DFT results

crystal & symmetry & case & method & remark & result \\
\hline
Ba₂SrTi₃O₉ & #35 & p-type transport & HSE06 with spin–orbit coupling & - & highest power factor over relaxation time (300 K) 13 ×10¹⁰ W/(m K² s); highest power factor over relaxation time (600 K) 31 ×10¹⁰ W/(m K² s); highest power factor over relaxation time (900 K) 53 ×10¹⁰ W/(m K² s) \\
CdZnGe2As4 & I-4 & electrons & r2SCAN with spin–orbit coupling & The undoped crystal's own electrons and holes change the coefficient by 10 μV/K or more up to 10¹⁸ per cm³ at 600 K and up to 10¹⁸ at 900 K, and the second set's often at heavier doping and lower temperature too. Those values hang on the gap, and on giving electrons and holes the same relaxation time. r2SCAN usually makes a gap too narrow. HSE06 gives these bands a gap of 0.69 eV & highest power factor over relaxation time (300 K) 0.79 ×10¹⁰ W/(m K² s); highest power factor over relaxation time (600 K) 5.3 ×10¹⁰ W/(m K² s); highest power factor over relaxation time (900 K) 16 ×10¹⁰ W/(m K² s) \\
spinel ZnSc₂S₄ & - & p-type transport & r2SCAN with spin–orbit coupling & The undoped crystal's own electrons and holes change the coefficient by 10 μV/K or more up to 10¹⁸ per cm³ at 900 K, and the second set's often at heavier doping and lower temperature too. Those values hang on the gap, and on giving electrons and holes the same relaxation time. r2SCAN usually makes a gap too narrow. HSE06 gives these bands a gap of 1.53 eV & highest power factor over relaxation time (300 K) 11 ×10¹⁰ W/(m K² s); highest power factor over relaxation time (600 K) 32 ×10¹⁰ W/(m K² s); highest power factor over relaxation time (900 K) 55 ×10¹⁰ W/(m K² s) \\
BaYAgSe₂S & #63 & p-type transport & HSE06 with spin–orbit coupling & - & highest power factor over relaxation time (with a coefficient of at least 100 microvolt per K, 300 K) 5.2 ×10¹⁰ W/(m K² s); highest power factor over relaxation time (with a coefficient of at least 100 microvolt per K, 600 K) 15 ×10¹⁰ W/(m K² s) \\
Bi₂OSe₂ & #36 & n-type carriers & r2SCAN with spin–orbit coupling & The undoped crystal's own electrons and holes change the coefficient by 10 μV/K or more up to 10¹⁸ per cm³ at 900 K, and the second set's often at heavier doping and lower temperature too. Those values hang on the gap, and on giving electrons and holes the same relaxation time. r2SCAN usually makes a gap too narrow. HSE06 gives these bands a gap of 0.79 eV & highest power factor over relaxation time (with a coefficient of at least 100 microvolt per K, 300 K) 1.9 ×10¹⁰ W/(m K² s); highest power factor over relaxation time (with a coefficient of at least 100 microvolt per K, 600 K) 5.5 ×10¹⁰ W/(m K² s) \\
Y2ZrO5 & Pnma & holes & r2SCAN with spin–orbit coupling & - & highest power factor over relaxation time (with a coefficient of at least 100 microvolt per K, 300 K) 9.2 ×10¹⁰ W/(m K² s) \\
RhSiTe & #14 & p-type transport & HSE06 with spin–orbit coupling & - & highest power factor over relaxation time (300 K) 26 ×10¹⁰ W/(m K² s); highest power factor over relaxation time (600 K) 69 ×10¹⁰ W/(m K² s); highest power factor over relaxation time (900 K) 100 ×10¹⁰ W/(m K² s) \\
Bi₂TeS₂ & #160 & p-type transport & HSE06 with spin–orbit coupling & - & highest power factor over relaxation time (with a coefficient of at least 100 microvolt per K, 600 K) 25 ×10¹⁰ W/(m K² s) \\
MoP₄ (molybdenum tetraphosphide) & #15 & p-type transport & HSE06 with spin–orbit coupling & - & highest power factor over relaxation time (300 K) 4.8 ×10¹⁰ W/(m K² s); highest power factor over relaxation time (600 K) 11 ×10¹⁰ W/(m K² s); highest power factor over relaxation time (900 K) 21 ×10¹⁰ W/(m K² s) \\
BiSe2 & C2/m & electrons & r2SCAN with spin–orbit coupling & The undoped crystal's own electrons and holes change the coefficient by 10 μV/K or more up to 10¹⁹ per cm³ at 900 K, and the second set's often at heavier doping and lower temperature too. Those values hang on the gap, and on giving electrons and holes the same relaxation time. r2SCAN usually makes a gap too narrow. HSE06 gives these bands a gap of 0.99 eV & highest power factor over relaxation time (300 K) 7.7 ×10¹⁰ W/(m K² s); highest power factor over relaxation time (600 K) 19 ×10¹⁰ W/(m K² s); highest power factor over relaxation time (900 K) 28 ×10¹⁰ W/(m K² s) \\
Mg₄P₆N₁₂Se & #217 & n-type carriers & HSE06 with spin–orbit coupling & - & highest power factor over relaxation time (300 K) 2.8 ×10¹⁰ W/(m K² s); highest power factor over relaxation time (600 K) 7.4 ×10¹⁰ W/(m K² s); highest power factor over relaxation time (900 K) 15 ×10¹⁰ W/(m K² s) \\
PbZrF6 & Cmme & electrons & r2SCAN with spin–orbit coupling & - & highest power factor over relaxation time (300 K) 18 ×10¹⁰ W/(m K² s); highest power factor over relaxation time (600 K) 29 ×10¹⁰ W/(m K² s); highest power factor over relaxation time (900 K) 34 ×10¹⁰ W/(m K² s) \\